First-principles data

| Crystal | Space group | Method | Result |
|---|---|---|---|
| Sc5Ni4Ga | P4/mmm | r²SCAN | unit cell volume 162.3 Å³; number of formula units Z 1 |
| HfScAl | P63/mmc | PBEsol | unit cell volume (6 atoms) 119.1 Å³; volume per atom 19.85 Å³ |
| HfZr2Zn | Fm-3m | PBE | unit cell volume 326.7 Å³; number of atoms in the cell 16 |
| zinc-blende gallium bismide | - | r2SCAN+D4 | unit cell volume 253.0 Å³; number of formula units Z 4 |
| W2TiTe6 | P-6m2 | r2SCAN+rVV10 | unit cell volume (9 atoms) 245.7 Å³ |
| nickel silicide Ni4Si | Cmmm | r²SCAN | unit cell volume (10 atoms) 114.5 Å³ |
| lithium hafnium ruthenium oxide Li4HfRuO6 | C2 | r²SCAN | unit cell volume 228.0 Å³; number of atoms in the cell 24; volume per atom 9.500 Å³ |
| BeZnTeSe | Cc | PBEsol | unit cell volume (16 atoms) 351.4 Å³ |
| scandium vanadium oxide Sc3VO6 | Ia-3 | r²SCAN | unit cell volume (80 atoms) 920.0 Å³; volume per atom 11.50 Å³ |
| 4H-metallic silver | P63/mmc | r²SCAN | unit cell volume (4 atoms) 69.28 Å³ |
| CaPbO3 | Pm-3m | PBEsol | unit cell volume (5 atoms) 73.95 Å³; volume per atom 14.79 Å³ |
| HfGeS | P4/nmm | r2SCAN+rVV10 | unit cell volume 103.2 Å³; number of formula units Z 2 |
| Sn6GeSi5 | P3m1 | GFN1-xTB (tight binding) | unit cell volume (12 atoms) 330.8 Å³; volume per atom 27.57 Å³ |
| tungsten molybdenum nitride WMoN | R3m | PET-OMAD-S (machine-learned potential) | unit cell volume (hexagonal axes) 105.7 Å³; number of atoms in the cell 9 |
| wurtzite BeO | P63mc | PBEsol | unit cell volume (Z = 2) 27.52 Å³ |
| intermetallic ScMgIrPt | P4mm | r²SCAN | unit cell volume 64.20 Å³; number of atoms in the cell 4 |
| pyrochlore cadmium pyrotantalate | - | r²SCAN | unit cell volume (Z = 8) 1122 Å³ |
| intermetallic Ta5Mo2 | I4/mmm | EAM (force field) | unit cell volume (14 atoms) 241.5 Å³; volume per atom 17.25 Å³ |
| HfTa2N | Cmc21 | PBEsol | unit cell volume (16 atoms) 242.2 Å³; volume per atom 15.14 Å³ |
| francium copper manganese sulfide Fr2CuMnS4 | Fddd | r2SCAN+rVV10 | unit cell volume 1868 Å³; number of atoms in the cell 64 |
| silver cobalt boride AgCoB | P4/nmm | PBEsol | unit cell volume (Z = 2) 66.41 Å³; volume per atom 11.07 Å³ |
| ZrTa2B4 | Immm | r²SCAN | unit cell volume 151.1 Å³; number of formula units Z 2; volume per atom 10.79 Å³ |
| tellurium | P3121 | MS-B86bl | unit cell volume (3 atoms) 101.3 Å³ |
| lanthanum monoxide | I-43m | MACE-MPA-0 (machine-learned potential) | unit cell volume (Z = 8) 421.6 Å³ |